Calculated properties

| Crystal | Symmetry | Case | Functional | Volume in RPBE [Å³ per atom] | Formation energy in RPBE [eV per atom] |
|---|---|---|---|---|---|
| La2PtGe6 | Amm2 | compare: mixture | RPBE | 23.02 | -0.558 |